{"compound": "I41/amd GdVO4(100) on P-31m InSiTe3(0001)", "method": "r2SCAN+rVV10", "work of separation [J/m²]": 0.32, "shortest distance across [Å]": 3.16, "interface dipole [eV]": 0.14}
{"compound": "AgBr(100) (Fm-3m)/LaSF(001) (P4/nmm)", "method": "r2SCAN+rVV10", "work of separation [J/m²]": 0.921, "shortest distance across [Å]": 2.57, "interface dipole [eV]": -0.245}
{"compound": "P-3m1 Sm2O2S(01-11) on Pnma MoO3(100)", "method": "r2SCAN+rVV10", "work of separation [J/m²]": 0.51, "shortest distance across [Å]": 2.53, "interface dipole [eV]": -0.91}
{"compound": "YPd3(111) (Pm-3m)/Bi2Te3(0001) (R-3m)", "method": "r2SCAN+rVV10", "remark": "this method failed a lab check: work of separation", "work of separation [J/m²]": 1.31}
{"compound": "two-layer TiCl2", "method": "r2SCAN+rVV10", "work of separation [J/m²]": 0.201, "shear stiffness [GPa/nm]": 12.2, "gap between the layers' outermost nuclei [Å]": 3.016}
{"compound": "ZrS2(0001) (P-3m1)/CuSbS2(001) (Pnma)", "method": "r2SCAN+rVV10", "work of separation [J/m²]": 0.30, "shortest distance across [Å]": 3.19, "interface dipole [eV]": 1.16}
{"compound": "Ge(111) (Fd-3m)/Li2S(111) (Fm-3m)", "method": "r2SCAN+rVV10", "work of separation [J/m²]": 0.531, "shortest distance across [Å]": 2.99, "interface dipole [eV]": 1.02}
{"compound": "Bi2GeTe4(0001) (R-3m)/ZnTiO3(0001) (R-3)", "method": "r2SCAN+rVV10", "work of separation [J/m²]": 0.41, "shortest distance across [Å]": 2.92, "interface dipole [eV]": -0.62}
{"compound": "HfN(100) (Fm-3m)/Ta4AlC3(0001) (P63/mmc)", "method": "r2SCAN+rVV10", "work of separation [J/m²]": 2.77, "shortest distance across [Å]": 2.74, "contact potential [eV]": -2.70}
{"compound": "Si2CN4(100) (Aea2)/TiCoSb(110) (F-43m)", "method": "r2SCAN+rVV10", "work of separation [J/m²]": 1.59, "shortest distance across [Å]": 1.97, "interface dipole [eV]": 0.841}
{"compound": "Nb2Se(100) (C2/m)/RbSmS2(10-14) (R-3m), lattice match 2", "method": "r2SCAN+rVV10", "remark": "this method failed a lab check: work of separation", "work of separation [J/m²]": 1.02}
{"compound": "Ac2O3(0001) (P-3m1)/NaErS2(0001) (R-3m)", "method": "r2SCAN+rVV10", "work of separation [J/m²]": 0.53, "shortest distance across [Å]": 2.17, "interface dipole [eV]": 1.13}
{"compound": "Nd2O3(01-11) (P-3m1)/Pr2O3(01-11) (P-3m1)", "method": "r2SCAN+rVV10", "work of separation [J/m²]": 2.19, "shortest distance across [Å]": 2.31, "interface dipole [eV]": 0.187}
{"compound": "Pnma GeSe(100) on P42/mnm MnF2(110)", "method": "r2SCAN+rVV10", "work of separation [J/m²]": 0.379, "shortest distance across [Å]": 2.60, "interface dipole [eV]": -0.379}
{"compound": "Bi2OS2(001) (P4/nmm)/SrF2(110) (Fm-3m)", "method": "r2SCAN+rVV10", "work of separation [J/m²]": 0.54, "shortest distance across [Å]": 2.90, "interface dipole [eV]": 1.04}
{"compound": "R3m BaTiO3(11-20) on Cmcm KCuO2(110)", "method": "r2SCAN+rVV10", "work of separation [J/m²]": 0.491, "shortest distance across [Å]": 2.49}